First-principles data

tetragonal YIn(AsO₄)₂ (#119) by B3LYP => unit-cell volume 311.0 Å³, number of formula units Z 2
monoclinic NaCrTiS₄ (sodium chromium titanium sulfide) (#6) by r²SCAN+rVV10 => conventional cell volume (7 atoms) 140.4 Å³
CaZn2In (P4/mmm) by MS2 => conventional cell volume 84.02 Å³, number of atoms in the cell 4
Cu2CrGeSe4 (Pmn21) by MACE-MPA-0 (machine-learned potential) => cell volume 366.2 Å³, number of formula units Z 2
hexagonal MnN (manganese mononitride) (#194) by r2SCAN meta-GGA => unit-cell volume 42.92 Å³, number of formula units Z 2
monoclinic PaPuBr₅ (protactinium plutonium bromide) (#11) by r²SCAN+rVV10 => volume of the unit cell (14 atoms) 425.2 Å³
Fe2Pd5Ni2Si (P4/mmm) by PET-OMat-S (machine-learned potential) => unit cell volume (10 atoms) 136.4 Å³
Sc2LuAlO6 (P-6m2) by DFT (PBEsol) => conventional cell volume (Z = 1) 119.0 Å³
orthorhombic zinc silicon nitride by MS2 => unit cell volume (Z = 4) 163.7 Å³
rhombohedral Mg₄GaSb (magnesium gallium antimonide) (#166) by PET-OMAD-S (machine-learned potential) => cell volume (hexagonal axes) 430.1 Å³, number of atoms in the cell 18
monoclinic Ag₄AlGa₃S₈ (silver aluminum gallium sulfide) (#5) by HSE06 hybrid DFT => unit cell volume 691.8 Å³, number of formula units Z 2
W4NbC5 (Amm2) by DFT-LDA => cell volume 208.0 Å³, number of atoms in the cell 20
wurtzite InP (P63mc) by r2SCAN meta-GGA => unit-cell volume (4 atoms) 103.0 Å³, volume per atom 25.76 Å³
monoclinic BiSb₃TeS₅ (#6) by MACE-MPA-0 (machine-learned potential) => volume of the unit cell 585.9 Å³, number of atoms in the cell 20
hexagonal HfNbAlC (hafnium niobium aluminum carbide) (#186) by MACE-MPA-0 (machine-learned potential) => volume of the unit cell (8 atoms) 126.2 Å³
orthorhombic GaAlNSb (#25) by SevenNet-0 (machine-learned potential) (remark: doubtful: it relaxed to a cell whose proportions differ from the given one's by over 8%) => volume of the conventional unit cell (4 atoms) 75.40 Å³
monoclinic ordered Sr₂SnTe₀.₅Se₂.₅ (#12) by DFT (PBEsol) => unit cell volume 717.6 Å³, number of atoms in the cell 24
tetragonal intermetallic ScRh (#123) by DFT (PBEsol) => cell volume 32.34 Å³, number of atoms in the cell 2
monoclinic Sr₂MgIF₅ (#12) by r2SCAN meta-GGA => conventional cell volume (18 atoms) 323.5 Å³, volume per atom 17.97 Å³
beta-mercury(II) sulfide (#216) by Stillinger-Weber (force field) => unit cell volume 201.0 Å³, number of atoms in the cell 8
In2TaNbO8 (P2) by MACE-MPA-0 (machine-learned potential) => conventional cell volume (12 atoms) 151.1 Å³, volume per atom 12.59 Å³
Tl2PtS2 (Pbam) by r2SCAN meta-GGA => unit cell volume (10 atoms) 243.3 Å³
ZnAlSbTe (R3m) by PET-OMAD-S (machine-learned potential) => unit cell volume (hexagonal axes, 12 atoms) 342.8 Å³, volume per atom 28.57 Å³
tetragonal La₄Ni₈AgAuSb₆ (#121) by r2SCAN meta-GGA => unit cell volume (40 atoms) 789.6 Å³
Ni2Mo3N6 (P63/mcm) by r2SCAN meta-GGA => unit cell volume (22 atoms) 218.7 Å³, volume per atom 9.940 Å³
tetragonal Au₅AgSb (gold silver antimonide) (#123) by SCAN+rVV10 => volume of the unit cell (7 atoms) 132.9 Å³
Ba4Hf3O10 (I4/mmm) by DFT (PBEsol) => conventional cell volume (34 atoms) 513.3 Å³, volume per atom 15.10 Å³
triclinic C₈H₁₀O₄ (#2) by r²SCAN+rVV10 => cell volume V 193.6 Å³, number of atoms in the cell 22
Tl2Cd2(SO4)3 (P213) by SCAN => unit cell volume 1114 Å³, number of formula units Z 4
orthorhombic CrSb₂ (chromium diantimonide) (#34) by MACE-MPA-0 (machine-learned potential) => unit cell volume (6 atoms) 137.1 Å³, volume per atom 22.85 Å³
orthorhombic intermetallic TaCo (#51) by r2SCAN meta-GGA => unit-cell volume (4 atoms) 55.54 Å³
cubic BeTe₂ (beryllium telluride) (#205) by PET-OMat-S+D3(BJ) (machine-learned potential) => unit cell volume 265.4 Å³, number of atoms in the cell 12